Calculations on Ca2PtSi3 (Fmmm, no. 69) with DFT (r2SCAN) yield a unscreened plasma energy of free electrons of 3.21 eV, a least unscreened plasma energy over polarisations of 2.17 eV, a lowest plasmon of 14.97 eV, a sunlight absorbed by an opaque piece of 56 %, a daylight through a 10 nm film of 34 % and a width of hyperbolic range of 0.00 eV.